First-principles data

olivine iron phosphate (110) surface, terminated by O over O, P, half a plane of O, Fe, half a plane of O, O, O and P / r2SCAN+U / displacement of surface oxygen atoms away from the middle of the slab: -0.24 Å
titanium monoboride (TiB) in #62, (001)-oriented surface, terminated by Ti over B / r2SCAN meta-GGA / displacement of surface titanium atoms away from the middle of the slab: 0.04 Å
MoCu3La4O12 (100) surface in #11, terminated by O over Cu, MoO4 and 2 O / r2SCAN meta-GGA / displacement of surface oxygen atoms away from the middle of the slab: 0.01 Å
IrIn3 in P42/mnm, (111) surface, ending in half a plane of In over In / r2SCAN meta-GGA / displacement of surface indium atoms away from the middle of the slab: -0.05 Å
Sr5Ge2N6 (110) surface in #15, terminated by N over Sr, GeN, Sr, N and Sr / r2SCAN meta-GGA / displacement of surface nitrogen atoms away from the middle of the slab: -0.29 Å
silver zinc phosphate (AgZnPO4) in #14, (10-2)-oriented surface, terminated by O over ZnO / r2SCAN meta-GGA / displacement of surface oxygen atoms away from the middle of the slab: 0.01 Å
TlTbS2 in R-3m, (10-14) surface, ending in S over TlTb / r2SCAN+rVV10 / displacement of surface sulfur atoms away from the middle of the slab: -0.10 Å
InNi2Zr2Sb (001) surface in #122, terminated by half a plane of Ni over Zr2InSb / r2SCAN meta-GGA / displacement of surface nickel atoms away from the middle of the slab: -0.28 Å
NiBi12O20 (110) surface in #197, terminated by half a plane of Bi over 3 O / r2SCAN meta-GGA / displacement of surface bismuth atoms away from the middle of the slab: -0.28 Å
Chevrel-phase Mo6YS8 (10-11) surface, terminated by half a plane of Y over S / r2SCAN meta-GGA / displacement of surface yttrium atoms away from the middle of the slab: -1.71 Å
barium magnesium fluoride (BaMgF4) in #63, (110)-oriented surface, terminated by F over Ba / r2SCAN meta-GGA / displacement of surface fluorine atoms away from the middle of the slab: -0.16 Å
Pd2BaSbP (118) surface in #139, terminated by Ba over Pd / r2SCAN meta-GGA / displacement of surface barium atoms away from the middle of the slab: -0.04 Å
RuSm3 (100) surface in #62, terminated by 2 Sm over Ru / r2SCAN meta-GGA / displacement of surface samarium atoms away from the middle of the slab: -0.31 Å
In2SiF6 (001) surface in #69, terminated by In over 2 F / r2SCAN+rVV10 / displacement of surface indium atoms away from the middle of the slab: -0.02 Å
dolomite-type SrSnB2O6 (10-14) surface in #148, terminated by O over O and B / r2SCAN meta-GGA / displacement of surface oxygen atoms away from the middle of the slab: -0.38 Å
RuRhS4 (010) surface in #14, terminated by 2 S over RhRu / r2SCAN meta-GGA / displacement of surface sulfur atoms away from the middle of the slab: -0.02 Å
wurtzite beryllium telluride (11-20) surface in #186, terminated by BeTe over BeTe / r2SCAN meta-GGA / displacement of surface beryllium atoms away from the middle of the slab: -0.48 Å / displacement of surface tellurium atoms away from the middle of the slab: 0.12 Å
barium manganate(V) (Ba3Mn2O8) in #166, (0001)-oriented surface, terminated by Ba over 3 O / r2SCAN+U / displacement of surface barium atoms away from the middle of the slab: -0.14 Å
PdSmP (10-10) surface in #194, terminated by half a plane of Sm over PdP / r2SCAN meta-GGA / displacement of surface samarium atoms away from the middle of the slab: -0.41 Å
SrFe3O13P3 (100) surface in #11, terminated by O over 2 O / r2SCAN+U / displacement of surface oxygen atoms away from the middle of the slab: -0.01 Å
AuLaOSe (111) surface in #67, terminated by half a plane of Au over Se / r2SCAN meta-GGA / displacement of surface gold atoms away from the middle of the slab: 0.21 Å
La6NiGa2 in P-62m, (10-10) surface, ending in La over Ga / r2SCAN meta-GGA / displacement of surface lanthanum atoms away from the middle of the slab: 0.08 Å
Sn4TiO10 (-112) surface in #2, terminated by 5 O over Ti2Sn8O10 / r2SCAN meta-GGA / displacement of surface oxygen atoms away from the middle of the slab: 0.04 Å
silver tetrafluoroborate (AgBF4) in #62, (001)-oriented surface, terminated by F over F and Ag / r2SCAN meta-GGA / displacement of surface fluorine atoms away from the middle of the slab: -0.02 Å
rubidium hexabromoantimonate(IV) (Rb2SbBr6) in #225, (110)-oriented surface, terminated by half a plane of Br over Rb2SbBr2 / r2SCAN+rVV10 / displacement of surface bromine atoms away from the middle of the slab: -0.06 Å
MgIr3Ga2 in P4/mmm, (001) surface, ending in half a plane of Ir over Ga / r2SCAN meta-GGA / displacement of surface iridium atoms away from the middle of the slab: -0.23 Å
In2GeTe4 (001) surface in #121, terminated by half a plane of Ge over 2 Te / r2SCAN+rVV10 / displacement of surface germanium atoms away from the middle of the slab: -0.10 Å
gadolinium metaborate (GdB3O6) in #15, (11-1)-oriented surface, terminated by B (out of BO) over half a plane of O, B, O (out of BO) and O / r2SCAN meta-GGA / displacement of surface boron atoms away from the middle of the slab: -0.57 Å
rock-salt LaTe in Fm-3m, (110) surface, ending in LaTe over LaTe / r2SCAN+rVV10 / displacement of surface lanthanum atoms away from the middle of the slab: -0.27 Å / displacement of surface tellurium atoms away from the middle of the slab: 0.12 Å
ZnPd3Sc4 (104) surface in #123, terminated by ZnPd3Sc4 over ZnPd3Sc4 / r2SCAN meta-GGA / displacement of surface palladium atoms away from the middle of the slab: -0.28 Å / displacement of surface zinc atoms away from the middle of the slab: 0.08 Å
Sn3Ge in P-4m2, (100) surface, ending in half a plane of SnGe over 2 Sn / r2SCAN meta-GGA / displacement of surface tin atoms away from the middle of the slab: -0.73 Å / displacement of surface germanium atoms away from the middle of the slab: 0.10 Å
Pd3Se (112) surface in #63, terminated by Pd over Se / r2SCAN meta-GGA / displacement of surface palladium atoms away from the middle of the slab: -1.62 Å